Calculated properties

Pd8MnV2 (C2/m) by r2SCAN → DOS at the Fermi level 0.62 per eV per atom
Au2RhIn (P4/mmm) by r2SCAN → reflectance trough wavelength 430 nm, reflectance at the dip 44 %
AgCuZnSiTe4 (I-4), P on Si's site by r²SCAN+rVV10 with HSE06 band edges → number of unpaired spins in charge state +1 0.00, number of unpaired spins in charge state 0 1, number of unpaired spins in charge state -1 0.00
PtTeSe/MoTe2 heterobilayer by r²SCAN+rVV10 with HSE06 band edges (remark: this method failed a lab check: barrier for holes) → valence band step from PtTeSe to MoTe2 0.321 eV